First-principles data

Task: estimate the r²SCAN+rVV10 result for Na3Tl3SnCl8 (space group R-3m).
Answer: in-plane (ab) hole effective mass 2.4 mₑ and hole effective mass along the c axis 36 mₑ

Task: estimate the r2SCAN meta-GGA result for Zn2(HPO3)2·5H2O (space group P-1).
Answer: hole effective mass at 12° from the a* axis 7.9 mₑ, hole mass 8° off [01−1] 25 mₑ and hole mass 16° off [011] 31 mₑ

Task: estimate the r²SCAN+rVV10 result for Tl4CeTe4 (space group C2/m).
Answer: hole effective mass along [010] 0.41 mₑ, effective mass of holes at 19° to the a-axis 1.0 mₑ and effective hole mass along a direction tilted 19° from the normal to the a–b plane 6.6 mₑ

Task: estimate the r²SCAN+U+rVV10 result for In2TiCl5 (space group Cm).
Answer: effective hole mass along a direction tilted 19° from the normal to the a–b plane 2.9 mₑ, hole effective mass along [010] 8.2 mₑ and effective mass of holes at 19° to the a-axis 11 mₑ

Q: What does r²SCAN+rVV10 give for CsPrZnTe3 (space group Cmcm)?
A: The hole effective mass along the a axis is 0.19 mₑ, the hole effective mass along [010] is 2.0 mₑ and the hole effective mass along the c axis is 2.3 mₑ.

Q: What does r²SCAN+U give for LiW6CCl18 (space group P1)?
A: The hole effective mass at 9° from the a* axis is 20 mₑ and the mh* (9° from b) is 42 mₑ.

Task: estimate the r²SCAN+rVV10 result for WMoTe2Se2 (space group P-3m1).
Answer: in-plane (ab) hole effective mass 0.91 mₑ

Task: estimate the r2SCAN meta-GGA result for K3Li2HgF9 (space group P-3m1).
Answer: in-plane (ab) hole effective mass 3.8 mₑ

Q: What does r2SCAN meta-GGA give for Sr2Ti6O11N2 (space group Cm)?
A: The hole effective mass along [010] is 3.8 mₑ and the effective hole mass along a direction tilted 25° from the normal to the a–b plane is 48 mₑ.

Task: estimate the r²SCAN+rVV10 result for Zn2TeSe (space group I-42d).
Answer: in-plane (ab) hole effective mass 0.61 mₑ and hole effective mass along the c axis 0.56 mₑ

Task: estimate the r²SCAN+U result for LaMn4O(BO3)3 (space group Cm).
Answer: hole effective mass along [010] 4.6 mₑ, hole mass 24° off [101] 9.9 mₑ and hole mass 19° off [10−1] 27 mₑ

Task: estimate the r2SCAN meta-GGA result for La2PuN4 (space group Pbam).
Answer: hole effective mass along the c axis 3.8 mₑ

Q: What does r2SCAN meta-GGA give for Fr4CuSi2O7 (space group P-1)?
A: The hole effective mass along the a axis is 17 mₑ.

Task: estimate the r²SCAN+U result for Ag2NiCl4 (space group Cmmm).
Answer: hole effective mass along the a axis 0.45 mₑ, hole effective mass along the c axis 0.69 mₑ and hole effective mass along [010] 6.5 mₑ

Q: What does r²SCAN+rVV10 give for RbLuSe4 (space group P4/nbm)?
A: The in-plane (ab) hole effective mass is 0.30 mₑ.

Q: What does r2SCAN meta-GGA give for CaGeSe2 (space group Pmc21)?
A: The hole effective mass along [010] is 0.34 mₑ, the hole effective mass along the a axis is 0.40 mₑ and the hole effective mass along the c axis is 0.78 mₑ.

Task: estimate the r²SCAN+rVV10 result for K3La2ScSe6 (space group C2/m).
Answer: hole effective mass along the a axis 0.73 mₑ, hole effective mass along [010] 0.74 mₑ and out-of-plane hole effective mass (⊥ ab) 3.4 mₑ

Q: What does r²SCAN+rVV10 give for VOF3 (space group Cm)?
A: The effective hole mass along a direction tilted 24° from the normal to the a–b plane is 3.2 mₑ, the hole effective mass along [010] is 7.1 mₑ and the hole mass 5° off [10−1] is 28 mₑ.

Task: estimate the r2SCAN meta-GGA result for KLiHg2F8 (space group P-1).
Answer: hole mass 3° off [1−10] 17 mₑ

Task: estimate the r²SCAN+rVV10 result for beta-Ti(H2PO4)(PO4).
Answer: hole effective mass along [010] 1.6 mₑ

Task: estimate the r²SCAN+U+rVV10 result for saltonseaite (K3NaMnCl6) (space group R-3c).
Answer: in-plane (ab) hole effective mass 5.2 mₑ and hole effective mass along the c axis 6.0 mₑ

Task: estimate the r²SCAN+rVV10 result for CuCrP2S6 (space group P21/c).
Answer: hole effective mass along [010] 1.2 mₑ, hole effective mass along the a axis 2.0 mₑ and out-of-plane hole effective mass (⊥ ab) 33 mₑ

Task: estimate the r²SCAN+rVV10 result for C30H18F4 (space group P-1).
Answer: hole effective mass at 2° from the a* axis 3.2 mₑ and hole mass 15° off [011] 18 mₑ

Task: estimate the r2SCAN meta-GGA result for Ca2AgSbO6 (space group P21/m).
Answer: hole mass 10° off [10−1] 1.9 mₑ, hole effective mass along [010] 7.9 mₑ and hole mass 14° off [101] 11 mₑ

Q: What does r²SCAN+rVV10 give for C6H15Cl2N (space group P-1)?
A: The hole effective mass along the a axis is 1.1 mₑ and the mh* (2° from b) is 12 mₑ.

Task: estimate the r²SCAN+rVV10 result for Fr3Rb2Br5 (space group C2/m).
Answer: hole band mass in a direction inclined at 3° to [001] 5.8 mₑ, hole effective mass along [010] 7.0 mₑ and hole effective mass at 3° from the a* axis 9.6 mₑ

Task: estimate the r²SCAN+rVV10 result for ZrTiS4 (space group P-3m1).
Answer: in-plane (ab) hole effective mass 2.6 mₑ and hole effective mass along the c axis 0.28 mₑ

Q: What does r²SCAN+U give for Mg2NiSbO6 (space group P21/m)?
A: The hole mass 11° off [10−1] is 1.7 mₑ, the hole mass 12° off [101] is 3.2 mₑ and the hole effective mass along [010] is 3.8 mₑ.

Experiment gives MnTe (hexagonal, P63/mmc) a hole mass of 0.25 m_e (in the basal plane, 80 K, p-type, low resistivity, infrared reflectance).
Q: What does r²SCAN+rVV10 give for MnTe (space group P21/m)?
A: The hole effective mass along [010] is 0.23 mₑ, the hole band mass in a direction inclined at 5° to [001] is 3.0 mₑ and the hole effective mass at 5° from the a* axis is 12 mₑ.

Q: What does r2SCAN meta-GGA give for Ca2Mg2CuP3 (space group P63/mmc)?
A: The in-plane (ab) hole effective mass is 0.27 mₑ and the hole effective mass along the c axis is 14 mₑ.

Task: estimate the r2SCAN meta-GGA result for NaFeUN3 (space group P21/m).
Answer: hole effective mass along [010] 5.3 mₑ and effective hole mass along a direction tilted 12° from the normal to the a–b plane 40 mₑ

Q: What does r²SCAN+U give for La2NiCoO6 (space group P21/c)?
A: The effective mass of holes at 2° to the a-axis is 0.57 mₑ, the hole effective mass along [010] is 0.59 mₑ and the effective hole mass along a direction tilted 2° from the normal to the a–b plane is 1.2 mₑ.